formula, space group, system, functional, result
C8H16N4O5, "P2_1, No. 4", -, r²SCAN+rVV10, cell volume per atom 8.1 Å³ per atom
BiSbTeSe2, R3m, (01-18) surface, r²SCAN+rVV10, γ_surf 0.38 J m-2
La16Bi16O47Se, "P1, No. 1", -, B3LYP, cell volume per atom 20.7 Å³ per atom
Y2Si2O7, "Fd-3m, No. 227", uniaxial strain ∥ [110]: +0.5%, HSE06, calculated minimum vertical band gap 6.780 eV
LiMoOsAl, "F-43m, No. 216", (001) plane strained biaxially by +1.2%, r²SCAN, D(E) averaged from about 0.2 eV below to about 0.2 eV above EF 0.100 states/eV per atom; energy relative to the unstrained structure 3.387 meV/atom; half-trace of the in-plane stress tensor (compression negative) 3.273 GPa
La3AuO6, "P2/m, No. 10", holes, HSE06 + spin-orbit coupling, thermopower at room temperature for a doping level of 1e+18 cm⁻³ 667 uV/K; thermopower at room temperature for a doping level of 1e+19 cm⁻³ 470 uV/K; thermopower at room temperature for a doping level of 1e+20 cm⁻³ 276 uV/K; thermopower at room temperature for a doping level of 1e+21 cm⁻³ 104 uV/K
Fe3NiB2, "Fmm2, No. 42", -, r²SCAN, average imaginary part of the interband relative permittivity (800–2500 nm) 42
Sc8CoAg2, Cm, -, r²SCAN, net magnetization 0.09 Bohr magnetons per atom
Cu2GeS3, "Cmc2_1, No. 36", "(100) surface, slab thickness = 11.0 Å", HSE06, CBM depth below vacuum 3.75 eV
Pd6Cu2Ga, "Fmmm, No. 69", -, r²SCAN, intensity reflection coefficient at 450 nm 54 %; intensity reflection coefficient at 550 nm 59 %; intensity reflection coefficient at 633 nm 63 %; intensity reflection coefficient at 650 nm 64 %
Ni2Pd3Te5Se5, Cm, "(60-1) surface, no spin", r²SCAN+rVV10, γ_surf 0.34 J m-2
Ag2BaS2 (0001) covered by germanium selenide (100), -, -, r²SCAN+rVV10 with HSE06 band edges, valence band offset of GeSe with respect to Ag2BaS2 0.452 eV; conduction band offset of GeSe with respect to Ag2BaS2 -0.203 eV